Calculated properties

Task: estimate the SevenNet-0 (machine-learned potential) result for AuPdPtTi (I-4m2, tetragonal).
Answer: Voigt–Reuss–Hill shear modulus 44.68 GPa, Hill-averaged Young's modulus 124.4 GPa, elastic tensor component C11 232.8 GPa, elastic tensor component C12 175.6 GPa, elastic tensor component C13 171.9 GPa and elastic tensor component C33 220.1 GPa

Task: estimate the PET-OMat-S (machine-learned potential) result for LiTiFePt (F-43m).
Answer: Voigt–Reuss–Hill shear modulus 40.68 GPa, Hill-averaged Young's modulus 107.4 GPa, elastic tensor component C11 136.3 GPa, elastic tensor component C12 81.26 GPa, elastic tensor component C44 52.83 GPa and polycrystalline Poisson's ratio ν (Hill average) 0.320

Task: estimate the PET-OMat-S (machine-learned potential) result for Ca₂Fe₂N₃ (C2/m, monoclinic).
Answer: Voigt–Reuss–Hill shear modulus 46.51 GPa, Hill-averaged Young's modulus 119.8 GPa, polycrystalline Poisson's ratio ν (Hill average) 0.288, polycrystalline P-wave velocity 5.981 km/s, polycrystalline transverse sound velocity 3.264 km/s and Debye temperature derived from elastic moduli 464.4 K

Task: estimate the MACE-MPA-0 (machine-learned potential) result for MoN₂Zr (P4/mmm, tetragonal).
Answer: Voigt–Reuss–Hill shear modulus 91.29 GPa, Hill-averaged Young's modulus 247.3 GPa, elastic tensor component C11 395.7 GPa, elastic tensor component C12 289.7 GPa, elastic tensor component C13 155.2 GPa and elastic tensor component C33 552.9 GPa

Task: estimate the rigid-ion Morse (force field) result for BaO₆Sr₂Zn₃ (C2, monoclinic).
Answer: Voigt–Reuss–Hill shear modulus 27.32 GPa, Hill-averaged Young's modulus 73.52 GPa, highest Γ-point phonon frequency of the simulation cell 737.6 cm^-1, ΔH_mix relative to BaZnO₂ (P3121) and SrZnO₂ (P3121) -0.732 meV atom⁻¹, polycrystalline Poisson's ratio ν (Hill average) 0.345 and polycrystalline P-wave velocity 4.685 km/s

Task: estimate the PET-OMat-S (machine-learned potential) result for GeSn₃Zr₈ (P422, tetragonal).
Answer: Voigt–Reuss–Hill shear modulus 73.37 GPa, Hill-averaged Young's modulus 179.2 GPa, elastic tensor component C11 187.8 GPa, elastic tensor component C12 60.93 GPa, elastic tensor component C13 63.48 GPa and elastic tensor component C33 214.1 GPa

Q: What does MACE-MPA-0+D3(BJ) (machine-learned potential) give for GeSSe₃Sn (P2₁/m, monoclinic)?
A: The Voigt–Reuss–Hill shear modulus is 18.37 GPa, the Hill-averaged Young's modulus is 46.31 GPa and the polycrystalline Poisson's ratio ν (Hill average) is 0.261.

Task: estimate the PET-OMAD-S (machine-learned potential) result for MoTa₄ (I4/m, tetragonal).
Answer: Voigt–Reuss–Hill shear modulus 51.87 GPa, Hill-averaged Young's modulus 142.7 GPa, elastic tensor component C11 255.9 GPa, elastic tensor component C12 163.3 GPa, elastic tensor component C13 149.7 GPa and elastic tensor component C33 275.9 GPa